DFT results

- beta-GeS2 in P21/c, self-trapped hole: r²SCAN+rVV10 polaron stabilization energy 0.05 eV, level energy relative to the VBM (E − E_VBM) 0.39 eV, lattice distortion energy 0.34 eV
- CrMgO4 in Cmcm, no. 63, self-localized hole: DFT-r2SCAN polaron stabilization energy 0.25 eV, level energy relative to the VBM (E − E_VBM) 0.78 eV, lattice distortion energy 0.53 eV, hopping activation energy E_a 0.12 eV
- CuInMgTe3 in Cm, no. 8, self-localized hole: r²SCAN+rVV10 (remark: no self-trapped carrier was found) polaron stabilization energy 0.00 eV
- AgS2Sc in P-3m1, no. 164, self-localized hole: DFT-r2SCAN (remark: no self-trapped carrier was found) polaron stabilization energy 0.00 eV
- GeNbRh in F-43m, no. 216, self-localized hole: DFT-r2SCAN (remark: no self-trapped carrier was found) polaron stabilization energy 0.00 eV
- BaNb2O6 in Pbam, self-trapped hole: DFT-r2SCAN polaron stabilization energy 0.45 eV, level energy relative to the VBM (E − E_VBM) 1.60 eV, lattice distortion energy 1.15 eV, hopping activation energy E_a 0.14 eV
- MgSiSr in Pnma, no. 62, excess electron self-trapped as a small polaron: DFT-r2SCAN (remark: no self-trapped carrier was found) polaron stabilization energy 0.00 eV
- La3GaO6 in Cmc21, self-trapped electron: DFT-r2SCAN polaron stabilization energy 0.50 eV, trap level below the conduction band edge 2.22 eV, lattice distortion energy 1.72 eV
- In2Se3 in Cc, no. 9, self-localized hole: r²SCAN+rVV10 (remark: no self-trapped carrier was found) polaron stabilization energy 0.00 eV
- AgZnAlF6 in P-31c, self-trapped electron: DFT-r2SCAN (remark: no self-trapped carrier was found) polaron stabilization energy 0.00 eV
- Ca2O8Ti3 in C2/m, no. 12, self-localized hole: DFT-r2SCAN polaron stabilization energy 0.71 eV, level energy relative to the VBM (E − E_VBM) 2.05 eV, lattice distortion energy 1.34 eV
- c-Zr3N4 in I-43d, self-trapped hole: DFT-r2SCAN (remark: no self-trapped carrier was found) polaron stabilization energy 0.00 eV